Calculated properties

[r2SCAN+rVV10] (111) CsRbTe surface in F-43m (remark: from the mean of two faces 0.5 eV apart): surface ionization potential (semilocal DFT) = 3.29 eV, surface χ (semilocal DFT) = 1.18 eV
[r²SCAN] (001) Ra₂Ba₂O(O₂)₃ surface in P4/nmm (remark: about 0.9 eV less on a face of like energy): surface ionization potential (semilocal DFT) = 3.80 eV, surface χ (semilocal DFT) = 1.67 eV